{"compound": "Sr₂SiTe₂Se₂", "space_group": "P2₁/m", "method": "a learned potential, harmonic, at constant volume, without any electrons' part, on a structure that the potential relaxed and DFT didn't", "harmonic heat capacity at 298 K by a learned potential [J/(mol K)]": 164.5}
{"compound": "La2YTa2NbO12", "space_group": "C2/c", "method": "a learned potential, harmonic, at constant volume, on a structure that the potential relaxed and DFT didn't", "harmonic heat capacity at 298 K by a learned potential [J/(mol K)]": 342}
{"compound": "NaMg₅CdInO₈", "space_group": "Immm", "method": "a learned potential, harmonic, at constant volume, on a structure that the potential relaxed and DFT didn't", "harmonic heat capacity at 298 K by a learned potential [J/(mol K)]": 314}
{"compound": "Zn₂CoF₆", "space_group": "P4₂/mnm", "method": "PET-OMat, harmonic, at constant volume, on a structure that the potential relaxed and DFT didn't", "harmonic heat capacity at 298 K by a learned potential [J/(mol K)]": 197.1}
{"compound": "BaCuSi", "space_group": "P63/mmc", "method": "a learned potential, harmonic, at constant volume, on a structure that the potential relaxed and DFT didn't", "harmonic heat capacity at 298 K by a learned potential [J/(mol K)]": 71.4}
{"compound": "In₂TaO₅", "space_group": "P1̄", "method": "PET-MAD, harmonic, at constant volume, on a structure that the potential relaxed and DFT didn't", "harmonic heat capacity at 298 K by a learned potential [J/(mol K)]": 156.0}
{"compound": "YSbSe₄", "space_group": "Pmn2₁", "method": "PET-MAD, harmonic, at constant volume, on a structure that the potential relaxed and DFT didn't", "harmonic heat capacity at 298 K by a learned potential [J/(mol K)]": 144.0}
{"compound": "Y₂ZnGeO₆", "space_group": "Pca2₁", "method": "PET-MAD, harmonic, at constant volume, on a structure that the potential relaxed and DFT didn't", "harmonic heat capacity at 298 K by a learned potential [J/(mol K)]": 194}
{"compound": "Mg7Zn4SnO12", "space_group": "P3m1", "method": "a learned potential, harmonic, at constant volume, without any electrons' part, on a structure that the potential relaxed and DFT didn't", "harmonic heat capacity at 298 K by a learned potential [J/(mol K)]": 485}
{"compound": "Ga₃Se₄", "space_group": "Pnnm", "method": "PET-MAD, harmonic, at constant volume, on a structure that the potential relaxed and DFT didn't", "harmonic heat capacity at 298 K by a learned potential [J/(mol K)]": 164.5}
{"compound": "Ni₃InGe₂", "space_group": "P6/mmm", "system": "element: In", "method": "a learned potential, harmonic, at constant volume, without any electrons' part, on a structure that the potential relaxed and DFT didn't", "harmonic heat capacity at 298 K by a learned potential [J/(mol K)]": 139.8}
{"compound": "ZrCuGeSi", "space_group": "P4/nmm", "method": "a learned potential, harmonic, at constant volume, without any electrons' part, on a structure that the potential relaxed and DFT didn't", "harmonic heat capacity at 298 K by a learned potential [J/(mol K)]": 91.2}
{"compound": "AuInHfO₅", "space_group": "P1", "method": "PET-MAD, harmonic, at constant volume, on a structure that the potential relaxed and DFT didn't", "harmonic heat capacity at 298 K by a learned potential [J/(mol K)]": 154.4}
{"compound": "BaIr₂B₂", "space_group": "I4/mmm", "method": "a learned potential, harmonic, at constant volume, without any electrons' part, on a structure that the potential relaxed and DFT didn't", "harmonic heat capacity at 298 K by a learned potential [J/(mol K)]": 102.0}
{"compound": "Y₂Te₂S", "space_group": "C2/m", "method": "PET-MAD, harmonic, at constant volume, on a structure that the potential relaxed and DFT didn't", "harmonic heat capacity at 298 K by a learned potential [J/(mol K)]": 119.5}
{"compound": "orthorhombic Gd₂TiO₅", "method": "a learned potential, harmonic, at constant volume, without any electrons' part, on a structure that the potential relaxed and DFT didn't", "harmonic heat capacity at 298 K by a learned potential [J/(mol K)]": 155.2}